Compound, Symmetry, Method, Result
Ni₂CrSe₆, C2/m, r2SCAN with spin–orbit coupling, Ni orbital moment for magnetization along the b axis 0.002 μB
CaFeTaO₅, C2/c, DFT-HSE06, ε∞ 4.12; refractive index n 2.03; n_max − n_min 0.073; below-gap reflectance 0.116; electronic polarizability volume 12.9 Å³ per formula unit